DFT results

| Formula | Space group | System | Functional | (-/0) defect level above the top of the valence band [eV] | (2-/-) defect level above the top of the valence band [eV] |
|---|---|---|---|---|---|
| rutile SnO2 | No. 136 | Al incorporated on the Sn sublattice adjacent to In incorporated on the Sn sublattice | PBE0 | 1.18 | 1.82 |